Crystal; Space group; Case; Method; Remark; Specific surface energy [J m-2]
GaAl2As2Sb; Imm2; (010) slab, 6.2 Å thick layer; r2SCAN+D3(BJ)-ATM; -; 0.99
Mn12As3PTe6; Cm; (001) slab; r2SCAN+rVV10; may be polar; 0.59
Ta3W4Mo; P4/mmm; (110) surface, 4.5 Å film; EAM (force field); -; 2.21
Pr3CoC4; C2/m; (20-1) slab, NM calculation; r²SCAN; -; 1.34
ScGa2; Cmmm; (010) slab, top layer Ga, then Sc; r²SCAN; -; 1.00
Hf2MnIr; P4/mmm; (110) slab, 6.7 Å thick layer; HSE06; doubtful: it includes the strain energy of another functional's geometry; 1.47
PbGeS2; Pmc21; (111) slab; r2SCAN+rVV10; -; 0.48
Sc3Rh2In3; P-62m; (10-10) surface, 6.4 Å film; HSE06; doubtful: it includes the strain energy of another functional's geometry; 1.53